{"formula": "InCr₂W₂O₃F₉", "sg": "R32", "xc": "r2SCAN+U", "unit cell volume (hexagonal axes, 51 atoms) [Å³]": 684.9, "volume per atom [Å³]": 13.43}